DFT results

| Crystal | Space group | Theory | Result |
|---|---|---|---|
| Y$_{2}$Sc$_{2}$Si$_{2}$C | I4/mmm, #139 | DFT (r2SCAN) | conventional cell volume 287.7 Å³; number of atoms in the cell 14 |
| Sb5Se | Imm2 | r2SCAN+rVV10 | conventional cell volume (12 atoms) 348.0 Å³; volume per atom 29.00 Å³ |
| NaMgZnAlS$_{4}$ | I$\bar{4}$, #82 | DFT (r2SCAN) | conventional cell volume (16 atoms) 349.8 Å³ |
| Pt$_{3}$SSe$_{5}$ | P31m, #157 | PBE+D3(BJ) | conventional cell volume (Z = 1) 175.4 Å³ |